DFT results

Q: What does HSE06 give for BrCl5Ru (C2/c)?
A: The calculated monolayer band gap is 1.99 eV.

Task: estimate the HSE06 result for BiLiO2 (Ibam).
Answer: calculated monolayer band gap 3.56 eV

Q: What does r²SCAN+rVV10 give for C14H11CsO4 (C2/c)?
A: The calculated monolayer band gap is 4.00 eV.

Task: estimate the HSE06 result for F4GeSr (P4/nmm).
Answer: calculated monolayer band gap 5.70 eV

Task: estimate the r²SCAN+rVV10 result for CaSnI4 (P2/m).
Answer: calculated monolayer band gap 2.75 eV, calculated minimum vertical band gap of the free-standing layer 2.95 eV and calculated energy gap of an isolated layer including spin–orbit effects 2.61 eV